With r2SCAN meta-GGA, we obtain for the 193Ir Mössbauer spectrum of Ir2La3 [P-3m1, #164] an isomer shift against Ir metal (Ir) of 3.08 mm/s.

Calculations on the 193Ir Mössbauer spectrum of FeTiIrO6 [P-31c] with r2SCAN meta-GGA yield an isomer shift against Ir metal (Ir) of -0.23 mm/s.

Calculations on the 193Ir Mössbauer spectrum of Ba4IrSe [C2/m, #12] with r2SCAN+rVV10 yield an isomer shift against Ir metal (Ir) of 3.05 mm/s.

With r2SCAN meta-GGA, we obtain for the 193Ir Mössbauer spectrum of Ir2Na2S6Sn [C2/m, #12] an isomer shift against Ir metal (Ir) of -0.88 mm/s.

With r2SCAN meta-GGA, we obtain for the 193Ir Mössbauer spectrum of CaIr2In5 [Immm] an isomer shift against Ir metal (Ir) of -0.16 mm/s.

With r2SCAN meta-GGA, we obtain for the 193Ir Mössbauer spectrum of In3Ir2La2 [C2/m, #12] an isomer shift against Ir metal (Ir) of 0.59 mm/s.

With r2SCAN meta-GGA, we obtain for the 193Ir Mössbauer spectrum of La2Ir2AsPO2 [P4mm] an isomer shift against Ir metal (Ir) of -0.67 mm/s.

Calculations on the 193Ir Mössbauer spectrum of CrIrPt2 [P4mm, #99] with r2SCAN meta-GGA yield an isomer shift against Ir metal (Ir) of 0.46 mm/s.

Calculations on the 193Ir Mössbauer spectrum of IrNiSr2Zn6 [R-3m, #166] with r2SCAN meta-GGA yield an isomer shift against Ir metal (Ir) of 0.48 mm/s.

Calculations on the 193Ir Mössbauer spectrum of Ir4Pt5Rh4 [I4/m, #87] with r2SCAN meta-GGA yield an isomer shift against Ir metal (Ir) of 0.13 mm/s.

Calculations on the 193Ir Mössbauer spectrum of IrNa2O6Te [R3, #146] with r2SCAN meta-GGA yield an isomer shift against Ir metal (Ir) of -0.98 mm/s.

Calculations on the 193Ir Mössbauer spectrum of IrPt5Rh4 [P-1, #2] with r2SCAN meta-GGA yield an isomer shift against Ir metal (Ir) of 0.11 mm/s.